Tl4La3InS8 in R-3m / r2SCAN+rVV10 / ΔEf: -1.44 eV per atom
Ti5Si in Cmmm / DFT (PBEsol) (remark: doubtful: it relaxed to a cell whose proportions differ from the given one's by over 8%) / ΔEf: -0.31 eV per atom